Calculated properties

According to rVV10, AtBr3 in Cmc21 has a conventional cell volume of 566.7 Å³, a number of atoms in the cell of 16 and a volume per atom of 35.42 Å³.
At the HSE12s+SOC level, CaLaNb2O6 in R32, No. 155 shows a conventional cell volume (hexagonal axes) of 376.6 Å³ and a number of formula units Z of 3.
According to DFT-PBE, rock-salt potassium chloride in Fm-3m, No. 225 has a conventional cell volume of 259.6 Å³ and a number of atoms in the cell of 8.
According to DFT-r2SCAN, Mn6FeCo5 in Immm, No. 71 has a conventional cell volume (24 atoms) of 284.4 Å³.
According to DFT-PBEsol, Nd2MnO4 in Fmmm, No. 69 has a conventional cell volume (28 atoms) of 352.4 Å³.
According to PET-MAD-S 1.6+D3(BJ) (machine-learned potential), BaPbS2 in R-3m has a conventional cell volume (hexagonal axes, Z = 3) of 351.6 Å³.
According to PET-OMat-S (machine-learned potential), Ir2InB in Cmcm, No. 63 has a conventional cell volume of 225.2 Å³, a number of formula units Z of 4 and a volume per atom of 14.07 Å³.
According to DFT-r2SCAN, AlSi3 in I-42d has a conventional cell volume (Z = 4) of 347.0 Å³ and a volume per atom of 21.69 Å³.
At the SevenNet-l3i5+D3(BJ) (machine-learned potential) level, BaAl2ZrO6 in R32 shows a conventional cell volume (hexagonal axes) of 326.5 Å³ and a number of atoms in the cell of 30.
According to DFT-r2SCAN, weberite-type Gd3NbO7 in Cmcm, No. 63 has a conventional cell volume of 600.6 Å³ and a number of atoms in the cell of 44.
According to DFT-HSE06, K2NiCl4 in I4/mmm has a conventional cell volume (Z = 2) of 368.9 Å³ and a volume per atom of 26.35 Å³.
At the DFT-r2SCAN level, ScCoRhSn in Pmmm, No. 47 shows a conventional cell volume of 63.64 Å³ and a number of formula units Z of 1.
At the vdW-DF2 level, MgSc3Ru2 in P4/mmm shows a conventional cell volume of 118.6 Å³, a number of atoms in the cell of 6 and a volume per atom of 19.77 Å³.
According to DFT-r2SCAN, Ba3HfSn2O9 in P4/mmm has a conventional cell volume (Z = 1) of 214.0 Å³ and a volume per atom of 14.26 Å³.
According to DFT-PBEsol, NaI in Fm-3m has a conventional cell volume (Z = 4) of 262.6 Å³.
According to r²SCAN+U, ilmenite CoMnO3 has a conventional cell volume (hexagonal axes) of 290.7 Å³ and a number of atoms in the cell of 30.
According to DFT-r2SCAN, ordered Ta0.25Nb0.75W in Pmmm, No. 47 has a conventional cell volume (8 atoms) of 134.5 Å³.
At the r²SCAN+D3(BJ) level, CuSe in Cmcm shows a conventional cell volume (Z = 12) of 461.6 Å³.
At the r²SCAN+rVV10 level, YBi4Te7 in P-3m1 shows a conventional cell volume (12 atoms) of 418.3 Å³.
According to DFT-PBEsol, GeC3Si12 in I-4m2, No. 119 has a conventional cell volume (Z = 2) of 515.7 Å³ and a volume per atom of 16.11 Å³.
According to DFT-r2SCAN, Cs4TlPu3O12 in C2/m, No. 12 has a conventional cell volume (40 atoms) of 719.2 Å³.
At the r²SCAN+U level, MgNiFeRuO6 in R3, No. 146 shows a conventional cell volume (hexagonal axes) of 308.4 Å³, a number of formula units Z of 3 and a volume per atom of 10.28 Å³.
According to DFT-r2SCAN, TiGaSi in Cmcm has a conventional cell volume (Z = 4) of 179.4 Å³.
According to DFT-PBEsol, FrRb2Ag3P2 in R-3m has a conventional cell volume (hexagonal axes) of 685.9 Å³ and a number of formula units Z of 3.